First-principles data

formula  space group  functional  result
V5Ba5O14  No. 164  r2SCAN+rVV10  formation energy -3.04 eV per atom
AlIrO4  No. 109  MACE-MPA-0 (machine-learned potential)  volume 10.1 Å³ per atom